Calculated properties

* ZrTi2TaN4 (P2/m): DFT-r2SCAN field gradient Vzz (Zr) -1.16 ×10²¹ V/m², field gradient's asymmetry (Zr) 0.22, quadrupole coupling size (Zr) 4.92 MHz, highest NQR line (Zr) 1.46 MHz, field gradient Vzz (Ta) -2.18 ×10²¹ V/m², field gradient's asymmetry (Ta) 0.88
* SiS2 (P21/c, No. 14), F-for-S substitution (F_S), site 4e at 0.25 0.14 0.49: r²SCAN+rVV10 with HSE06 band edges transition level above valence band (+1/0) 2.12 eV, transition level below conduction band (+1/0) 1.96 eV, transition level above valence band (0/-1) 2.55 eV, transition level below conduction band (0/-1) 1.53 eV
* MgAu8Al2 (C2/m, No. 12): DFT-r2SCAN reflectance (450 nm) 64 %, reflectance (550 nm) 72 %, reflectance (633 nm) 73 %, reflectance (650 nm) 74 %
* ScNiRu2B (P4/mmm, No. 123): DFT-r2SCAN computed band gap 0.00 eV
* Rb2La2PaSe6 (C2/m, No. 12): r²SCAN+rVV10 electrons per atom (filled shells, Rb 4p) 6.0, band centre from the valence band top (filled shells, Rb 4p) -11.83 eV, electrons per atom (filled shells, La 5d) 1.7, electrons per atom (filled shells, La 4f) 0.2, band centre from the valence band top (filled shells, La 4f) -2.34 eV, electrons per atom (filled shells, Pa 6d) 2.4
* interface between platinum and silicon (111): r²SCAN with HSE06 band edges electron barrier 0.665 eV, hole barrier 0.454 eV; vs experiment: Pt on Si: Schottky barrier for electrons 0.87 eV (n-type, approximate), Schottky barrier for holes 0.25 eV (300 K, p-type)
* Cs3Ba(AsO4)2 (C2/m, No. 12): DFT-r2SCAN energy of formation -1.92 eV/atom
* Co8Ag (I4/mmm, No. 139), on the lattice of Ir8Ag: PBEsol+DMFT largest lasting moment of a d shell in the paramagnet 1.741 μB, largest instantaneous moment of a d shell 1.929 μB
* ScPd2Ga4 (R-3m, No. 166): DFT-r2SCAN volume 16.7 Å³/atom
* BaSrCuSi (R3m): r²SCAN+rVV10 quadrupole coupling size (Sr) 13.6 MHz, highest NQR line (Sr) 2.26 MHz, field gradient Vzz (Cu) 8.20 ×10²¹ V/m², field gradient's asymmetry (Cu) 0.00, quadrupole coupling size (Cu) 43.6 MHz, highest NQR line (Cu) 21.8 MHz
* TeCl (C2/m, No. 12): r²SCAN+rVV10 shear modulus 12 GPa, Young's modulus 30 GPa
* Si2Se (Cmcm, No. 63), As-for-Se substitution (As_Se), in the growth that favours it most: r²SCAN+rVV10 with HSE06 band edges formation energy with Fermi level at valence band top (charge +1) 1.27 eV, formation energy with Fermi level at valence band top (charge 0) 0.76 eV, formation energy with Fermi level at valence band top (charge -1) 1.14 eV